| compound | symmetry | system | functional | surface electron affinity [eV] |
|---|---|---|---|---|
| CaMoO₄(110) | I4₁/amd | outermost layer 2 O, subsurface CaMo, from the bulk band edges | r²SCAN | 4.04 |
| triclinic RuP₄(11-2) | - | outermost layer P, subsurface P, 2 P, P, P and 3 Ru, from the bulk band edges | r²SCAN | 4.43 |